Computed values

GGA-PBEsol predicts that Cd3Be2S4Se (space group R3m) has a formation energy of -0.66 eV/atom.

r2SCAN+rVV10 gives C11H14N2O4S (space group P21, no. 4) a formation energy of -0.29 eV/atom.

r2SCAN+rVV10 gives Ag2ICl6 (space group C2/c, no. 15) a formation energy of -0.47 eV/atom.

r²SCAN predicts that SrSnTeO6 (space group P312, no. 149) has a formation energy of -1.96 eV/atom.